Simulation summary

| Crystal | Symmetry | Theory | Result |
|---|---|---|---|
| Ag2 Pd1 | #12 | DFT (r2SCAN) | volume of the conventional unit cell 196.4 Å³; number of formula units Z 4; volume per atom 16.37 Å³ |
| Ge7 Mo4 Si1 | #6 | DFT-PBEsol | unit cell volume (12 atoms) 182.9 Å³ |
| GeBiSbSe4 | R3m | rev-vdW-DF2 | cell volume V (hexagonal axes, Z = 3) 556.2 Å³; volume per atom 26.48 Å³ |
| Ca1 La1 N1 O5 Ti2 | #7 | DFT (r2SCAN) | unit cell volume (20 atoms) 235.8 Å³ |
| Hf1 Ni2 Pt1 | #123 | DFT (r2SCAN) | cell volume 55.36 Å³; number of formula units Z 1; volume per atom 13.84 Å³ |
| Br2 Cl6 Ir1 | #15 | r2SCAN+rVV10 | volume of the unit cell 949.3 Å³; number of atoms in the cell 36 |
| Rh1 Sc2 | #140 | DFT (r2SCAN) | unit cell volume (Z = 4) 239.8 Å³ |
| Cl1 Hg1 In1 | #216 | DFT (LDA) | unit cell volume (12 atoms) 339.4 Å³ |
| Mg1 O6 Ti1 Tm2 | #14 | DFT (r2SCAN) | cell volume 218.8 Å³; number of atoms in the cell 20 |
| Ca1 H1 Na1 O4 Si1 | #4 | DFT (r2SCAN) | cell volume V (Z = 2) 185.4 Å³ |
| Ag2 Ba1 Nb1 S4 | #23 | hybrid DFT (HSE06) | conventional cell volume (Z = 2) 402.2 Å³; volume per atom 25.14 Å³ |
| Cd1 Hg1 Se2 | #156 | DFT-PBE | volume of the unit cell 121.4 Å³; number of formula units Z 1 |